compound & space group & theory & result \\
\hline
monoclinic RaYbAgS3 & C2/m, No. 12 & r2SCAN & Ag 4d orbital occupancy per atom 9.8; occupied Ag 4d band center relative to the Fermi level -3.26 eV; Yb 5d orbital occupancy per atom 1.9; Yb 4f orbital occupancy per atom 13.3; occupied Yb 4f band center relative to the Fermi level -1.38 eV; S 3p orbital occupancy per atom 5.0 \\
rhombohedral NbHPo2 & R3m, No. 160 & r2SCAN+rVV10 & Nb 4d orbital occupancy per atom 4.3; VBM-referenced center of mass of the occupied Nb 4d partial DOS -2.58 eV; H 1s orbital occupancy per atom 1.1; VBM-referenced center of mass of the occupied H 1s partial DOS -5.60 eV; Po 6p orbital occupancy per atom 4.1; VBM-referenced center of mass of the occupied Po 6p partial DOS -2.61 eV \\
orthorhombic Zn5Al7 & Pmm2, No. 25 & r2SCAN & Zn 3d orbital occupancy per atom 9.9; occupied Zn 3d band center relative to the Fermi level -7.96 eV; Al 3p orbital occupancy per atom 2.5; occupied Al 3p band center relative to the Fermi level -4.57 eV \\
monoclinic C8H17B10NO & P2_1, No. 4 & r2SCAN+rVV10 & C 2p orbital occupancy per atom 2.9; VBM-referenced center of mass of the occupied C 2p partial DOS -4.79 eV; H 1s orbital occupancy per atom 0.8; VBM-referenced center of mass of the occupied H 1s partial DOS -3.89 eV; B 2p orbital occupancy per atom 2.2; VBM-referenced center of mass of the occupied B 2p partial DOS -3.39 eV \\
rhombohedral K2Pr2IrO7 & R-3c, No. 167 & r2SCAN & O 2p orbital occupancy per atom 4.9; VBM-referenced center of mass of the occupied O 2p partial DOS -2.16 eV \\
rhombohedral TaNb3(PO4)6 & R3, No. 146 & r2SCAN & Ta 5d orbital occupancy per atom 2.0; VBM-referenced center of mass of the occupied Ta 5d partial DOS -7.65 eV; Nb 4d orbital occupancy per atom 2.5; VBM-referenced center of mass of the occupied Nb 4d partial DOS -6.36 eV; P 3p orbital occupancy per atom 1.0; VBM-referenced center of mass of the occupied P 3p partial DOS -8.71 eV \\
rhombohedral K3La3ZrS8 & R-3m, No. 166 & r2SCAN+rVV10 & K 3p orbital occupancy per atom 6.0; VBM-referenced center of mass of the occupied K 3p partial DOS -12.44 eV; La 5d orbital occupancy per atom 1.7; La 4f orbital occupancy per atom 0.2; VBM-referenced center of mass of the occupied La 4f partial DOS -0.70 eV; Zr 4d orbital occupancy per atom 2.5 \\
monoclinic BaCa2Ge2 & P2_1/m, No. 11 & r2SCAN & Ba 5p orbital occupancy per atom 6.0; occupied Ba 5p band center relative to the Fermi level -13.90 eV; Ge 4s orbital occupancy per atom 1.7; occupied Ge 4s band center relative to the Fermi level -7.52 eV; Ge 4p orbital occupancy per atom 4.0; occupied Ge 4p band center relative to the Fermi level -1.26 eV \\